Simulation summary

Q: What does r²SCAN+rVV10 give for a-Ge11Se89 (at.%) (remark: a learned potential made the glass; this method failed its lab check; its conductivities tend to be low)?
A: The Allen-Feldman thermal conductivity at 300 K is 0.129 W/(m K) and the thermal diffusivity at 300 K is 0.101 mm²/s.